Calculated properties

We ran DFT-r2SCAN on CoMgY (Cmcm, No. 63) and found that its formation enthalpy is -0.11 eV atom⁻¹.
When BrIn₃Te₄ (C2, No. 5) is calculated with rev-vdW-DF2, the formation enthalpy is -0.32 eV atom⁻¹.
We ran vdW-DF on C₆SiSn₃ (R3m, No. 160) (remark: doubtful: it includes the strain energy of another functional's geometry) and found that its formation enthalpy is 1.29 eV atom⁻¹.
We ran r2SCAN+U on Mn₆O₁₂V (R3̄, No. 148) and found that its formation enthalpy is -1.96 eV atom⁻¹.
When BiPdSb (P4/nmm, No. 129) is calculated with r2SCAN+rVV10, the formation enthalpy is -0.24 eV atom⁻¹.
We ran r2SCAN+U on MgRh2Ge2O8 (Imm2) and found that its formation enthalpy is -1.72 eV atom⁻¹.
When O₆Sn₃W (C2/c, No. 15) is calculated with DFT-HSE06, the formation enthalpy is -1.45 eV atom⁻¹.
We ran PET-OMAD-S (machine-learned potential) on CuPd₆Zn₂ (Fmmm, No. 69) and found that its formation enthalpy is -0.34 eV atom⁻¹.
When InAl3BAs5 (R3m) is calculated with DFT-r2SCAN, the formation enthalpy is -0.30 eV atom⁻¹.
We ran DFT-r2SCAN on InSb₄ScSr₃ (Pnnm, No. 58) and found that its formation enthalpy is -1.05 eV atom⁻¹.
We ran r2SCAN+rVV10 on CeBr3F (Pmma) and found that its formation enthalpy is -2.33 eV atom⁻¹.
We ran DFT-r2SCAN on O₄PtSc (I4₁md, No. 109) and found that its formation enthalpy is -1.84 eV atom⁻¹.
We ran DFT-r2SCAN on Cu₃Pt₂Zn₈ (C2/m, No. 12) and found that its formation enthalpy is -0.20 eV atom⁻¹.
When CsFeSe₃Zr (P2₁/m, No. 11) is calculated with r2SCAN+rVV10, the formation enthalpy is -1.28 eV atom⁻¹.
We ran DFT-r2SCAN on B₂MgO₄ (I4̄, No. 82) and found that its formation enthalpy is -2.70 eV atom⁻¹.
We ran DFT-PBEsol on CsRbKCu3AsP (R3m) (1 + 1 superlattice) and found that its formation enthalpy is -0.24 eV atom⁻¹.
When LaIrPt (Imma) is calculated with SevenNet-l3i5 (machine-learned potential), the formation enthalpy is -0.88 eV atom⁻¹.
We ran vdW-DF-C09 on AuMg₂Ni (Fm3̄m, No. 225) and found that its formation enthalpy is -0.33 eV atom⁻¹.
We ran SevenNet-l3i5 (machine-learned potential) on IrNi₆ (R3̄m, No. 166) and found that its formation enthalpy is 0.06 eV atom⁻¹.
When Nb₂RuV (P4/mmm, No. 123) is calculated with DFT-r2SCAN, the formation enthalpy is -0.25 eV atom⁻¹.
We ran DFT-r2SCAN on HfVZn₂ (Fm3̄m, No. 225) and found that its formation enthalpy is -0.09 eV atom⁻¹.
We ran DFT-r2SCAN on GeN₃Y₄ (P6₃/mmc, No. 194) and found that its formation enthalpy is -1.64 eV atom⁻¹.
When Y18Al13Zr18N27 (P-3m1) (no spin) is calculated with DFT-r2SCAN, the formation enthalpy is -1.47 eV atom⁻¹.
When Hf₂N₆W₃Zr (P6̄2m, No. 189) is calculated with DFT-r2SCAN, the formation enthalpy is -1.06 eV atom⁻¹.